First-principles data

RuLaB2 in Cmcm / DFT-r2SCAN / energy above hull 120 meV/atom / cohesive energy 6.11 eV/atom / states at Fermi level 0.43 per eV per atom / unenhanced Sommerfeld coefficient 4.00 mJ/(mol K²) / density 7.53 g/cm³
Nb3Sb2Te5 in I-43m / r²SCAN, quasi-harmonic to first order, at constant pressure, with the electrons' part, if any / heat capacity at constant pressure at 300 K by r2SCAN 240 J/(mol K)
Al7Ni5Ca in Imm2 / DFT-r2SCAN / energy above hull 81 meV/atom / cohesive energy 4.41 eV/atom / states at Fermi level 0.49 per eV per atom / unenhanced Sommerfeld coefficient 14.8 mJ/(mol K²) / density 4.82 g/cm³
Au4Ca2Sr in Immm / DFT-r2SCAN / energy above hull 0.0 meV/atom / cohesive energy 3.64 eV/atom / states at Fermi level 0.40 per eV per atom / unenhanced Sommerfeld coefficient 6.58 mJ/(mol K²) / density 8.88 g/cm³ / formation energy with spin-orbit coupling -0.830 eV/atom
Sc2MnGa3 in P63/mmc / DFT-r2SCAN / energy above hull 0.0 meV/atom / cohesive energy 3.87 eV/atom / states at Fermi level 0.34 per eV per atom / unenhanced Sommerfeld coefficient 4.80 mJ/(mol K²) / density 5.72 g/cm³
Ga2Hf5C3 in R-3m / DFT-r2SCAN / energy above hull 9 meV/atom / cohesive energy 6.94 eV/atom / states at Fermi level 0.23 per eV per atom / unenhanced Sommerfeld coefficient 5.4 mJ/(mol K²) / density 11.45 g/cm³ / formation energy with spin-orbit coupling -0.911 eV/atom
VErGe in P4/nmm, double counting: fixed, bands: pbesol, kelvin: 600 / PBEsol+DMFT at 600 K with a fixed double counting (remark: 4f levels left out) / magnetic ions' share of the states at the poorer edge of the gap by DMFT, taken as 0 if there is no gap or a wide band sets it 0.00 % / electronic heat capacity coefficient by DMFT 15.3 mJ/(mol K²)
Ni2Co3CuTa2 in Cmmm / PBEsol+DMFT / electronic heat capacity coefficient γ 5.288 mJ/(mol K²)
AgScP2O7 in C2 / DFT-r2SCAN / isochoric heat capacity (50 K) 35 J/(mol K) / isochoric heat capacity (100 K) 80 J/(mol K) / isochoric heat capacity (200 K) 144 J/(mol K) / isochoric heat capacity (298 K) 183 J/(mol K) / isochoric heat capacity (600 K) 238 J/(mol K) / isochoric heat capacity (1000 K) 260 J/(mol K)
C15 Pt2Ca, temperature: 1200 / self-consistent phonons (a learned potential corrected by r²SCAN, on DFT's structure as the potential relaxed it when warm) / vibrational entropy at 1200 K by SCPH in a potential corrected to r2SCAN 218.7 J/(mol K) / temperature from which it is stable by SCPH in a potential corrected to r2SCAN 0.0 K / anharmonicity σ, without zero-point motion, at 1200 K by SCPH in a potential corrected to r2SCAN 0.37
SnTi4Si3 in P21/m / r²SCAN, quasi-harmonic to first order, at constant pressure, with the electrons' part, if any / heat capacity at constant pressure at 300 K by r2SCAN 179.2 J/(mol K)
melt-quenched amorphous silicon aluminum hafnium oxynitride (Al/(Si+Al+Hf) = 0.31, Hf/(Si+Al+Hf) = 0.29, N/(N+O) = 0.1) / r²SCAN+rVV10 (remark: a learned potential made the glass) / vibrational entropy at 300 K 1.89 k_B per atom / zero-point energy 90.0 meV/atom